- Cd7HgS16 (R-3, rhombohedral), temperature: 300: Boltzmann equation in r2SCAN+rVV10 Tr(κL)/3 at room temperature from DFT (r2SCAN) and the Boltzmann transport equation 1.55 W m-1 K-1, lowest directional κL at room temperature (r2SCAN, phonon BTE) 1.52 W m-1 K-1, κL anisotropy (max/min) at room temperature from the r²SCAN phonon BTE 1.07, average phonon broadening relative to mode frequency at room temperature from the BTE with the r2SCAN functional 4.23 %, Wigner coherence term as a fraction of the total lattice thermal conductivity at room temperature (r2SCAN, Boltzmann transport) 18.30 %
- K3VO8C (Cm, monoclinic), hole-type charge carriers: r2SCAN + SOC (remark: The holes are so heavy that they may hop rather than move in bands, which the calculation assumes) thermoelectric power at 600 K and a carrier density of 1e+18 cm⁻³ 798 μV K⁻¹, thermoelectric power at 600 K and a carrier density of 1e+19 cm⁻³ 600 μV K⁻¹, thermoelectric power at 600 K and a carrier density of 1e+20 cm⁻³ 401 μV K⁻¹, thermoelectric power at 600 K and a carrier density of 1e+21 cm⁻³ 196 μV K⁻¹